1. tetragonal TmNi2Si2 (No. 139): DFT (PBE) cell volume V (Z = 2) 147.4 Å³
2. tetragonal HfZrPdZn (No. 99): DFT (r2SCAN) volume of the unit cell 72.90 Å³, number of atoms in the cell 4, volume per atom 18.23 Å³
3. FePt2Ni (P4/mmm): DFT (PBE) unit cell volume (Z = 1) 54.99 Å³
4. tetragonal ScRhAl5 (No. 123): MS2 volume of the unit cell (7 atoms) 117.7 Å³
5. tetragonal HfZrS4 (No. 119): DFT (r2SCAN) unit cell volume (12 atoms) 285.0 Å³, volume per atom 23.75 Å³
6. cubic LiCdCl3 (No. 221): DFT-LDA unit cell volume 129.1 Å³, number of atoms in the cell 5
7. In2Bi (R-3m): DFT (r2SCAN) unit cell volume (hexagonal axes, 27 atoms) 782.5 Å³
8. orthorhombic LaLu2NbO7 (No. 63): DFT (PBE) volume of the unit cell (Z = 4) 587.1 Å³